Compound & Symmetry & System & Theory & Remark & Defect formation energy with E$_{F}$ halfway between the VBM and CBM [eV] \\
\hline
AlCuS$_{4}$Zn$_{2}$ & I$\bar{4}$2m, #121 & Li incorporated on the Zn sublattice, in the growth regime where the defect forms most readily & r2SCAN with HSE06 band edges & further charges may be stable & -0.18 \\
SbAsSe3 & Pnma & Sb on As's site, in the growth that favours it most & r2SCAN+rVV10 with HSE06 band edges & further charges may be stable & 0.11 \\
chalcopyrite BCuSe$_{2}$ & - & Cu vacancy defect, in the growth regime where the defect forms most readily & r2SCAN with HSE06 band edges & - & -0.88 \\
SrCuSb & P63/mmc & Cu on Sr's site, in the growth that favours it most & r2SCAN+rVV10 with HSE06 band edges & - & 1.06 \\
ordered CdSn$_{0.5}$Si$_{0.5}$P$_{2}$ & I$\bar{4}$, #82 & As incorporated on the Si sublattice, in the growth regime where the defect forms most readily & r2SCAN with HSE06 band edges & - & 1.23 \\
ordered Sb$_{2}$Se$_{2.625}$S$_{0.375}$ & P$\bar{1}$, #2 & S vacancy defect, 2i site at (0.12, 0.81, 0.3), under the growth conditions most favorable for the defect & r2SCAN+rVV10 with HSE06 band edges & further charges may be stable & 0.94 \\
BaCu2SnS4 & P3121 & Mg on Cu's site, in the growth that favours it most & r2SCAN with HSE06 band edges & - & 0.63 \\
zirconia & Pca2$_{1}$, #29 & Ga incorporated on the Zr sublattice, in the growth regime where the defect forms most readily & r2SCAN with HSE06 band edges & further charges may be stable & 0.80 \\